DFT results

Q: What does r2SCAN+rVV10 with HSE06 band edges give for the CuAlSe2(103) (I-42d)/CuInSe2(103) (I-42d) interface?
A: The ΔE_v (CuAlSe2 relative to CuInSe2) is -0.289 eV and the ΔE_c (CuAlSe2 relative to CuInSe2) is 1.28 eV.

Task: estimate the HSE06 + SOC result for free carriers (electrons) in ordered CaSe0.25S0.75 [P4/mmm, no. 123].
Answer: Seebeck coefficient at 900 K and a carrier concentration of 1e+18 cm⁻³ -636 μV/K, Seebeck coefficient at 900 K and a carrier concentration of 1e+19 cm⁻³ -438 μV/K, Seebeck coefficient at 900 K and a carrier concentration of 1e+20 cm⁻³ -246 μV/K and Seebeck coefficient at 900 K and a carrier concentration of 1e+21 cm⁻³ -89 μV/K

Q: What does r²SCAN give for Sr2Ni3Si2 [Pmma, no. 51]?
A: The unscreened intraband plasma energy is 2.75 eV, the minimum principal-axis bare plasma energy ħω_p,min is 1.06 eV, the lowest bulk plasmon energy is 13.36 eV, the LSPR quality factor −ε′/ε″ (λ = 633 nm) is 0.31, the solar energy absorption of an opaque layer is 44 % and the visible light transmittance of a 10 nm film is 36 %.

Task: estimate the r2SCAN+U result for Ba2YCoO5 [P21/c, no. 14].
Answer: second-order elastic constant C11 146 GPa, second-order elastic constant C12 48.6 GPa, second-order elastic constant C13 69.5 GPa, second-order elastic constant C22 171 GPa, second-order elastic constant C23 65.2 GPa and second-order elastic constant C33 144 GPa

Q: What does r²SCAN give for a (111) slab of NaPd3Hg5 [Aem2, no. 39]?
A: The specific surface energy is 0.67 J m⁻².

Q: What does r²SCAN give for LaAc(AsO4)2 [I-4m2, no. 119]?
A: The volume is 15.6 Å3/atom.

Task: estimate the r2SCAN + SOC result for La2OTe2 [Ibam, no. 72] (remark: The undoped crystal's own electrons and holes change the coefficient by 10 μV/K or more up to 10¹⁸ per cm³ at 600 K and up to 10¹⁹ at 900 K, and the second set's often at heavier doping and lower temperature too. Those values, of which some even have their sign reversed, hang on the gap, and on giving electrons and holes the same relaxation time. r2SCAN usually makes a gap too narrow. HSE06 gives these bands a gap of 0.59 eV).
Answer: intrinsic electrical conductivity in the c direction divided by the relaxation time at 300 K 0.0010 ×10¹⁸ per Ω m s, intrinsic electrical conductivity in the c direction divided by the relaxation time at 600 K 0.11 ×10¹⁸ per Ω m s and intrinsic electrical conductivity in the c direction divided by the relaxation time at 900 K 0.66 ×10¹⁸ per Ω m s

Q: What does r²SCAN give for K3VO4·7H2O [P21, no. 4]?
A: The mean atoms-in-molecules (AIM) basin volume for K is 20.2 Å3, the mean atoms-in-molecules (AIM) basin volume for V is 7.7 Å3, the mean atoms-in-molecules (AIM) basin volume for O is 18.8 Å3 and the mean atoms-in-molecules (AIM) basin volume for H is 1.8 Å3.

Task: estimate the r²SCAN result for Sc2CrRu5B2 [P4/mbm, no. 127].
Answer: ρλ figure of merit along the worst transport axis 25.3 ×10⁻¹⁶ Ω m²

Q: What does r²SCAN give for Sc3Se [Pnma, no. 62]?
A: The volume is 21.9 Å3/atom.

Task: estimate the r²SCAN result for Pd2Ag3Au [Cmmm, no. 65].
Answer: minimum Pd–Ag interatomic distance 2.82 Å and minimum Ag–Au interatomic distance 2.85 Å

Task: estimate the r²SCAN result for Zr2TaC2 [C2/c, no. 15].
Answer: second-order elastic constant C46 24.8 GPa

Q: What does r2SCAN with HSE06 band edges give for the PdW/amorphous Al2O3 interface (remark: a learned potential made the glass; doubtful)?
A: The p-type SBH is 3.82 eV.

Task: estimate the r²SCAN result for BaCoIrAs2 [I-4m2, no. 119].
Answer: ρλ figure of merit along the worst transport axis 35.1 ×10⁻¹⁶ Ω m²

Task: estimate the r²SCAN result for Sc2TiAs3 [P-3m1, no. 164].
Answer: volume 19.4 Å3/atom

Task: estimate the r2SCAN+rVV10 result for Sn2WO5 [P21/c, no. 14] (temperature: 300 K).
Answer: median speed of heat-carrying phonons along the highest-κ direction 1.6 km/s and median lifetime of the phonons responsible for heat conduction along the easiest heat-flow direction 11 ps

Task: estimate the r2SCAN + SOC result for MnAu2Zn2 [C2/m, no. 12].
Answer: m_orb(Au) for M ∥ b 0.018 μB

Q: What does r2SCAN+rVV10 give for C13H11Cl2NO4 [P-1, no. 2]?
A: The effective mass of electrons is 28.00 m0.

Q: What does r2SCAN+rVV10 give for CaMg2Sb2 [P-3m1, no. 164]?
A: The antimony 5s occupation number per atom is 1.8, the centre of gravity of the occupied Sb 5s states with respect to the top of the valence band is -9.06 eV, the antimony 5p occupation number per atom is 5.0 and the centre of gravity of the occupied Sb 5p states with respect to the top of the valence band is -2.10 eV.

Task: estimate the r²SCAN result for InBi (indium bismuthide) [P4/nmm, no. 129].
Answer: ρ_calc 8.50 g/cm^3, E_hull (compound itself excluded from the hull) 59 meV/atom and N(E_F) 0.25 per eV per atom

Task: estimate the r²SCAN result for ScMg2Zr [P4/mmm, no. 123].
Answer: interband part of Im ε(ω) at a photon energy of 0.5 eV 28, interband part of Im ε(ω) at a photon energy of 0.75 eV 33, interband part of Im ε(ω) at a photon energy of 1 eV 26, interband part of Im ε(ω) at a photon energy of 1.25 eV 25, interband part of Im ε(ω) at a photon energy of 1.5 eV 27 and interband part of Im ε(ω) at a photon energy of 2 eV 26

Task: estimate the r²SCAN result for Ti2Sn [P63/mmc, no. 194].
Answer: λ_dip (reflectance) 670 nm and reflectance at the dip minimum 49 %

Q: What does r²SCAN give for La2NiAu2 [C2/m, no. 12]?
A: The second-order elastic constant C44 is 22.9 GPa, the second-order elastic constant C55 is 29.4 GPa, the second-order elastic constant C66 is 14.4 GPa, the second-order elastic constant C15 is 7.7 GPa, the second-order elastic constant C25 is 6.6 GPa and the second-order elastic constant C35 is 6.0 GPa.

Task: estimate the r2SCAN+rVV10 result for KBr [Pm-3m] (at 300 K).
Answer: frequency below which phonons contribute 50% of κ_L 59 cm-1 and frequency below which phonons contribute 90% of κ_L 91 cm-1

Task: estimate the SOGGA result for Hg2Cd4SeTe5 [P3m1, no. 156].
Answer: frequency of the lowest Γ-point optical mode (negative values denote imaginary frequencies) 14.98 cm-1

Task: estimate the r²SCAN result for YUPt6 [P4/mmm, no. 123].
Answer: asymmetry parameter η of the Y EFG tensor 0.00

Q: What does HSE06+BSE give for CaV2O6 (calcium metavanadate) [C2/m, no. 12] ([001] axis strained uniaxially by +1%)?
A: The binding energy of the lowest Q = 0 exciton is 1.811 eV, the spectral position of the lowest-energy bright exciton is 2.709 eV and the n at 589 nm including e–h interaction is 2.132.

Task: estimate the r²SCAN result for zircon erbium orthovanadate (temperature: 300 K).
Answer: lattice thermal conductivity along the a axis within a single 100 nm grain 4.9 W/(m·K), b-axis lattice thermal conductivity of a single 100 nm grain 4.9 W/(m·K) and single-grain lattice thermal conductivity κ_l (c axis, 100 nm grain) 6.4 W/(m·K)

Task: estimate the r²SCAN result for Na6PbO5 [I4mm, no. 107] (temperature: 300 K).
Answer: lattice thermal conductivity along the a axis within a single 100 nm grain 2.3 W/(m·K), b-axis lattice thermal conductivity of a single 100 nm grain 2.3 W/(m·K) and single-grain lattice thermal conductivity κ_l (c axis, 100 nm grain) 2.2 W/(m·K)

Q: What does r²SCAN give for the (100) surface of CaPt4Au [F-43m] (ending in half a plane of Au over 2 Pt)?
A: The E_vac − E_F is 5.08 eV.

Task: estimate the r²SCAN result for Hf2Ir6B [Fm-3m, no. 225].
Answer: ρ_calc 19.39 g/cm^3, E_hull (compound itself excluded from the hull) -133 meV/atom, cohesion energy 7.77 eV/atom and N(E_F) 0.34 per eV per atom

Task: estimate the r2SCAN+rVV10 with HSE06 band edges result for single-layer PdS2 on a TaSe2 electrode (remark: this method failed a lab check: a barrier's change between two contacts, against spectra).
Answer: n-type SBH 1.43 eV and p-type SBH 0.807 eV